crystal & symmetry & theory & result \\
\hline
CsAsCl4 & Pbcm & r²SCAN & density 2.85 g/cm³; energy above competing phases 36 meV/atom; cohesive energy 2.80 eV/atom \\
Ti2NbPd8 & C2/m, No. 12 & r²SCAN & theoretical band gap 0.00 eV \\
sphalerite (ZnS) & - & r²SCAN & largest shear thickness coupling k2 0.4 %; largest clamped film e31f 0.13 C/m²; largest harvesting figure 0.2 GPa \\
RhPtSb2 & P-3m1, No. 164 & r²SCAN & resistivity rise at 300 K 0.34 % per K; resistivity at 77 K 4.4 μΩ cm; resistivity of 8nm wire along best of three axes at 300 K 31 μΩ cm; current weighted mean free path at 300 K 5.5 nm; Drude lifetime at 300 K 5.9 fs; electronic thermal conductivity by Wiedemann Franz at 300 K 35 W/(m K) \\